Computed values

According to vdW-DF3-opt1, Zr2HfBC (space group C2/c, #15) has a unit cell volume of 317.4 Å³ and a number of formula units Z of 4.
At the DFT-r2SCAN level, InNaP (space group C2/m, #12) shows a volume of the unit cell (Z = 4) of 302.3 Å³ and a volume per atom of 25.19 Å³.
At the r²SCAN+rVV10 level, Ir2LaB2 (space group Fddd, #70) shows a cell volume (Z = 8) of 608.4 Å³.
At the DFT-r2SCAN level, Mn2HfSb2 (space group I4/mmm, #139) shows a unit cell volume of 202.0 Å³ and a number of atoms in the cell of 10.
According to DFT-r2SCAN, NiGdAs (space group F-43m, #216) has a unit cell volume (Z = 4) of 228.4 Å³.
According to PBE+D3(BJ), Li2O (space group Fm-3m, #225) has a conventional cell volume (12 atoms) of 94.35 Å³.
At the DFT (LDA) level, InRbO2 (space group R-3m, #166) shows a unit cell volume (hexagonal axes, Z = 3) of 178.3 Å³.
At the DFT-PBEsol level, Y2MgGeO6 (space group R-3, #148) shows a unit cell volume (hexagonal axes) of 327.6 Å³, a number of atoms in the cell of 30 and a volume per atom of 10.92 Å³.
According to r²SCAN+D3(BJ), AgRbSi2 (space group P4/mmm, #123) has a unit cell volume of 180.0 Å³, a number of atoms in the cell of 4 and a volume per atom of 44.99 Å³.
According to PET-OMat-S (machine-learned potential), AgCd (space group Pm-3m) has a unit cell volume (Z = 1) of 39.04 Å³.
At the r²SCAN+rVV10 level, RuPtNiAl3 (space group P4mm) shows a volume of the conventional unit cell (Z = 1) of 78.24 Å³ and a volume per atom of 13.04 Å³.
According to HSE06+D3, Al2ZnSiSb4 (space group I-42m, #121) has a cell volume (Z = 2) of 436.2 Å³.
According to PET-OMat-S+D3(BJ) (machine-learned potential), ordered MgSe0.5Te0.5 (space group I-42d, #122) has a cell volume of 467.4 Å³ and a number of atoms in the cell of 16.
According to DFT-r2SCAN, ThNaKF6 (space group P-3, #147) has a unit cell volume of 259.7 Å³ and a number of formula units Z of 2.
At the DFT-PBE level, WZr4C5 (space group R-3m) shows a cell volume (hexagonal axes) of 373.3 Å³, a number of formula units Z of 3 and a volume per atom of 12.44 Å³.
According to HSE06+D3, GaKTe2 (space group I-42d, #122) has a unit cell volume of 533.3 Å³ and a number of formula units Z of 4.
At the DFT-r2SCAN level, NbSrO2 (space group P4/mmm, #123) shows a cell volume V of 116.6 Å³ and a number of formula units Z of 2.
At the DFT-r2SCAN level, Zr5H4S2 (space group I4/mmm, #139) shows a volume of the unit cell of 305.6 Å³ and a number of formula units Z of 2.
According to DFT-r2SCAN, Pt3Hf3Sc2C (space group P63/mcm, #193) has a cell volume V of 308.5 Å³, a number of formula units Z of 2 and a volume per atom of 17.14 Å³.
At the r²SCAN+U level, BaFeAlO4 (space group P63) shows a unit cell volume of 219.8 Å³ and a number of formula units Z of 2.
According to DFT-r2SCAN, Al6GaP2As5 (space group R3m, #160) has a cell volume (hexagonal axes) of 931.0 Å³, a number of atoms in the cell of 42 and a volume per atom of 22.17 Å³.
According to SCAN+rVV10, MoV4C4 (space group I4/m, #87) has a cell volume of 178.2 Å³ and a number of atoms in the cell of 18.
At the DFT-r2SCAN level, ThMn6Pt21 (space group R-3) shows a cell volume (hexagonal axes, 84 atoms) of 1307 Å³ and a volume per atom of 15.56 Å³.
According to DFT-r2SCAN, Ca3NTe (space group Pm-3m) has a conventional cell volume (5 atoms) of 113.5 Å³ and a volume per atom of 22.69 Å³.
According to r²SCAN+rVV10, Cu2KRb2Br7 (space group I4/mmm, #139) has a cell volume V of 691.0 Å³ and a number of atoms in the cell of 24.
At the DFT-r2SCAN level, Pb3Cs4P4S15 (space group P1, #1) shows a unit cell volume (26 atoms) of 792.2 Å³.
According to MACE-MPA-0 (machine-learned potential), ordered AgIn0.5Ga0.5O2 (space group P-31m, #162) has a unit cell volume of 333.8 Å³, a number of atoms in the cell of 24 and a volume per atom of 13.91 Å³.
According to DFT-r2SCAN, AuNi2 (space group P-1, #2) has a unit cell volume (Z = 6) of 236.7 Å³ and a volume per atom of 13.15 Å³.
According to DFT-HSE06, CuYNa2Se3 (space group P21/m, #11) has a volume of the conventional unit cell (28 atoms) of 640.9 Å³.
At the DFT-PBE level, NdNaTe2 (space group R-3m, #166) shows a volume of the conventional unit cell (hexagonal axes, 12 atoms) of 407.0 Å³.
According to SCAN, Pt2YMg (space group Fm-3m, #225) has a conventional cell volume of 291.5 Å³, a number of formula units Z of 4 and a volume per atom of 18.22 Å³.
According to DFT-PBE, NbTaO5 (space group C2/m, #12) has a volume of the conventional unit cell of 394.8 Å³ and a number of atoms in the cell of 28.